At the r²SCAN+rVV10 level, K<sub>2</sub>Cu<sub>2</sub>PdBr<sub>6</sub> in C2/m shows a volume of the conventional unit cell of 600.8 Å³, a number of atoms in the cell of 22 and a volume per atom of 27.31 Å³.